DFT results

GGA-PBE gives hexagonal CuNi6B3 (P63mc, #186) a volume of the conventional unit cell (Z = 2) of 187.0 Å³ and a volume per atom of 9.350 Å³. r²SCAN gives monoclinic SnCoMgCaS4 (P21/m, #11) a unit cell volume (16 atoms) of 361.4 Å³ and a volume per atom of 22.59 Å³. r2SCAN+U gives V2O3F (Cmcm) a unit-cell volume of 259.4 Å³ and a number of atoms in the cell of 24. r²SCAN predicts that cubic MgTe (magnesium telluride) (F-43m, #216) has a unit cell volume (Z = 4) of 270.6 Å³.